Computed values

r2SCAN+rVV10 shifted to the HSE06 gap predicts that CeTe4Br6 (C2/m) has a RI (long-wavelength limit) of 2.78, an optical dielectric constant of 7.73, a n(589 nm) of 2.41, a static electronic birefringence of 0.954, a birefringence at a wavelength of 589 nm of 0.423 and a direct absorption edge (α = 1 μm⁻¹) of 1.27 eV.
r2SCAN+rVV10 shifted to the HSE06 gap predicts that monoclinic C4H3NO3 (P2_1/c) has a RI (long-wavelength limit) of 1.74, an optical dielectric constant of 3.04, a n(589 nm) of 1.79, a static electronic birefringence of 0.280, a birefringence at a wavelength of 589 nm of 0.318 and an Abbe number Vd of 22.
r2SCAN+rVV10 shifted to the HSE06 gap gives rhombohedral Rb3Bi3ZrS8 (R-3m) a RI (long-wavelength limit) of 2.63, an optical dielectric constant of 6.93, a n(589 nm) of 2.95, a static electronic birefringence of 0.362, a birefringence at a wavelength of 589 nm of 0.596 and a direct absorption edge (α = 1 μm⁻¹) of 2.79 eV.
r2SCAN+U shifted to the HSE06 gap gives KMoO(PO4)Cl (P4/nmm) a RI (long-wavelength limit) of 1.77, an optical dielectric constant of 3.12, a n(589 nm) of 1.81, a static electronic birefringence of 0.157, a birefringence at a wavelength of 589 nm of 0.170 and an Abbe number Vd of 23.
r2SCAN shifted to the HSE06 gap gives rhombohedral La6MoO12 (R-3) a RI (long-wavelength limit) of 2.11, an optical dielectric constant of 4.45, a n(589 nm) of 2.18, a static electronic birefringence of 0.050, a birefringence at a wavelength of 589 nm of 0.055 and an Abbe number Vd of 20.
r2SCAN shifted to the HSE06 gap with spin–orbit coupling gives orthorhombic ordered Ba0.75Sr0.25Te (Cmmm) a RI (long-wavelength limit) of 2.33, an optical dielectric constant of 5.45, a n(589 nm) of 2.56, a static electronic birefringence of 0.002, a birefringence at a wavelength of 589 nm of 0.003 and a direct absorption edge (α = 1 μm⁻¹) of 2.46 eV.
r2SCAN shifted to the HSE06 gap predicts that monoclinic CsYMo2O8 (P2/c) has a RI (long-wavelength limit) of 1.96, an optical dielectric constant of 3.84, a n(589 nm) of 2.00, a static electronic birefringence of 0.027, a birefringence at a wavelength of 589 nm of 0.027 and an Abbe number Vd of 30.
r2SCAN+rVV10 shifted to the HSE06 gap predicts that C4H10O2SSn (Pnma) has a RI (long-wavelength limit) of 1.68, an optical dielectric constant of 2.83, a n(589 nm) of 1.71, a static electronic birefringence of 0.043, a birefringence at a wavelength of 589 nm of 0.043 and an Abbe number Vd of 39.
r2SCAN+rVV10 shifted to the HSE06 gap predicts that Cs2KZrCl6 (Fm-3m) has a RI (long-wavelength limit) of 1.73, an optical dielectric constant of 3.00, a n(589 nm) of 1.60, a direct absorption edge (α = 1 μm⁻¹) of 1.66 eV, a calculated onset–gap separation (E_onset − E_gap) of 0.18 eV and a direct absorption edge (α = 10 μm⁻¹) of 1.66 eV.
r2SCAN+rVV10 shifted to the HSE06 gap predicts that monoclinic PuBr2Cl3 (Cm) has a RI (long-wavelength limit) of 2.32, an optical dielectric constant of 5.38, a n(589 nm) of 2.14, a static electronic birefringence of 0.502, a birefringence at a wavelength of 589 nm of 0.190 and a direct absorption edge (α = 1 μm⁻¹) of 1.45 eV.
r2SCAN shifted to the HSE06 gap with spin–orbit coupling predicts that trigonal Pb2TeBr2 (P-3m1) has a RI (long-wavelength limit) of 3.10, an optical dielectric constant of 9.58, a n(589 nm) of 3.83, a static electronic birefringence of 0.233, a birefringence at a wavelength of 589 nm of 0.325 and a direct absorption edge (α = 1 μm⁻¹) of 1.45 eV.
r2SCAN+U+rVV10 shifted to the HSE06 gap gives monoclinic CsTi(C2O4)2·5H2O (P2_1/m) a RI (long-wavelength limit) of 1.65, an optical dielectric constant of 2.74, a n(589 nm) of 1.69, a static electronic birefringence of 0.291, a birefringence at a wavelength of 589 nm of 0.342 and an Abbe number Vd of 20.
r2SCAN shifted to the HSE06 gap predicts that triclinic ThP4O12 (P-1) has a RI (long-wavelength limit) of 1.62, an optical dielectric constant of 2.61, a n(589 nm) of 1.63, a static electronic birefringence of 0.026, a birefringence at a wavelength of 589 nm of 0.027 and an Abbe number Vd of 77.
r2SCAN+U shifted to the HSE06 gap gives perovskite CdVO3 (Pnma) a RI (long-wavelength limit) of 2.58, an optical dielectric constant of 6.63, a n(589 nm) of 2.91, a static electronic birefringence of 0.255, a birefringence at a wavelength of 589 nm of 0.508 and a direct absorption edge (α = 1 μm⁻¹) of 1.95 eV.
r2SCAN shifted to the HSE06 gap with spin–orbit coupling predicts that trigonal Rb3SrPb2F9 (P-3m1) has a RI (long-wavelength limit) of 1.57, an optical dielectric constant of 2.46, a n(589 nm) of 1.60, a static electronic birefringence of 0.003, a birefringence at a wavelength of 589 nm of 0.005 and an Abbe number Vd of 29.
r2SCAN shifted to the HSE06 gap predicts that MgMoN2 (P63/mmc) has a RI (long-wavelength limit) of 3.23, an optical dielectric constant of 10.4, a n(589 nm) of 3.61, a static electronic birefringence of 0.772, a birefringence at a wavelength of 589 nm of 1.138 and a direct absorption edge (α = 1 μm⁻¹) of 2.39 eV.
r2SCAN+rVV10 shifted to the HSE06 gap gives Rb2GeBr2Cl4 (I4/mmm) a RI (long-wavelength limit) of 1.82, an optical dielectric constant of 3.31, a n(589 nm) of 1.87, a static electronic birefringence of 0.056, a birefringence at a wavelength of 589 nm of 0.075 and a direct absorption edge (α = 1 μm⁻¹) of 3.09 eV.
r2SCAN+rVV10 shifted to the HSE06 gap gives orthorhombic RbTlAg2Cl4 (I222) a RI (long-wavelength limit) of 1.94, an optical dielectric constant of 3.75, a n(589 nm) of 2.00, a static electronic birefringence of 0.072, a birefringence at a wavelength of 589 nm of 0.074 and an Abbe number Vd of 21.
r2SCAN+rVV10 shifted to the HSE06 gap gives monoclinic Cs2CePmSe4 (P2/m) a RI (long-wavelength limit) of 2.10, an optical dielectric constant of 4.41, a n(589 nm) of 2.17, a static electronic birefringence of 0.071, a birefringence at a wavelength of 589 nm of 0.086 and a direct absorption edge (α = 1 μm⁻¹) of 3.01 eV.
r2SCAN+rVV10 shifted to the HSE06 gap predicts that In3AsS3 (Cm) has a RI (long-wavelength limit) of 2.56, an optical dielectric constant of 6.57, a n(589 nm) of 2.83, a static electronic birefringence of 0.006, a birefringence at a wavelength of 589 nm of 0.234 and a direct absorption edge (α = 1 μm⁻¹) of 1.47 eV.
r2SCAN shifted to the HSE06 gap predicts that rhombohedral CaBi2PtO6 (R3) has a RI (long-wavelength limit) of 2.42, an optical dielectric constant of 5.86, a n(589 nm) of 2.55, a static electronic birefringence of 0.041, a birefringence at a wavelength of 589 nm of 0.052 and an Abbe number Vd of 13.
r2SCAN shifted to the HSE06 gap predicts that tetragonal Lu2Ti2O5Se2 (I4/mmm) has a RI (long-wavelength limit) of 2.53, an optical dielectric constant of 6.42, a n(589 nm) of 2.83, a static electronic birefringence of 0.126, a birefringence at a wavelength of 589 nm of 0.362 and a direct absorption edge (α = 1 μm⁻¹) of 2.04 eV.
r2SCAN+U+rVV10 shifted to the HSE06 gap gives CsMnFe2Br8 (Cm) a RI (long-wavelength limit) of 1.93, an optical dielectric constant of 3.72, a n(589 nm) of 2.08, a static electronic birefringence of 0.028, a birefringence at a wavelength of 589 nm of 0.143 and a direct absorption edge (α = 1 μm⁻¹) of 1.74 eV.
r2SCAN+rVV10 shifted to the HSE06 gap gives KYS2 (R-3m) a RI (long-wavelength limit) of 2.14, an optical dielectric constant of 4.56, a n(589 nm) of 2.23, a static electronic birefringence of 0.092, a birefringence at a wavelength of 589 nm of 0.114 and an Abbe number Vd of 17.
r2SCAN shifted to the HSE06 gap gives trigonal BaGaIO6 (P312) a RI (long-wavelength limit) of 1.79, an optical dielectric constant of 3.20, a n(589 nm) of 1.81, a static electronic birefringence of 0.013, a birefringence at a wavelength of 589 nm of 0.015 and an Abbe number Vd of 45.
r2SCAN+rVV10 shifted to the HSE06 gap gives monoclinic RaCa4Te5 (C2/m) a RI (long-wavelength limit) of 2.41, an optical dielectric constant of 5.82, a n(589 nm) of 2.60, a static electronic birefringence of 0.010, a birefringence at a wavelength of 589 nm of 0.018 and a direct absorption edge (α = 1 μm⁻¹) of 3.01 eV.
r2SCAN shifted to the HSE06 gap predicts that SrBiCuS3 (P21/m) has a RI (long-wavelength limit) of 2.71, an optical dielectric constant of 7.36, a n(589 nm) of 2.97, a static electronic birefringence of 0.133, a birefringence at a wavelength of 589 nm of 0.217 and a direct absorption edge (α = 1 μm⁻¹) of 2.33 eV.
r2SCAN+rVV10 shifted to the HSE06 gap gives HfP2S8 (C2/m) a RI (long-wavelength limit) of 2.41, an optical dielectric constant of 5.83, a n(589 nm) of 2.59, a static electronic birefringence of 0.395, a birefringence at a wavelength of 589 nm of 0.467 and a direct absorption edge (α = 1 μm⁻¹) of 2.56 eV.
r2SCAN+rVV10 shifted to the HSE06 gap predicts that monoclinic Cs4AcO4 (C2/m) has a RI (long-wavelength limit) of 2.88, an optical dielectric constant of 8.32, a static electronic birefringence of 2.213, a birefringence at a wavelength of 589 nm of 1.304, a direct absorption edge (α = 1 μm⁻¹) of 1.00 eV and a calculated onset–gap separation (E_onset − E_gap) of 0.03 eV.
r2SCAN shifted to the HSE06 gap predicts that monoclinic HgNb2O6 (C2/m) has a RI (long-wavelength limit) of 2.15, an optical dielectric constant of 4.62, a n(589 nm) of 2.21, a static electronic birefringence of 0.183, a birefringence at a wavelength of 589 nm of 0.199 and an Abbe number Vd of 27.
r2SCAN shifted to the HSE06 gap predicts that tetragonal Sr4NpN5 (I4) has a RI (long-wavelength limit) of 2.41, an optical dielectric constant of 5.81, a n(589 nm) of 2.59, a static electronic birefringence of 0.143, a birefringence at a wavelength of 589 nm of 0.129 and a direct absorption edge (α = 1 μm⁻¹) of 2.62 eV.
r2SCAN+rVV10 shifted to the HSE06 gap gives orthorhombic C13H12ClCuN9S (Cmc2_1) a RI (long-wavelength limit) of 1.83, an optical dielectric constant of 3.35, a n(589 nm) of 1.88, a static electronic birefringence of 0.047, a birefringence at a wavelength of 589 nm of 0.052 and an Abbe number Vd of 24.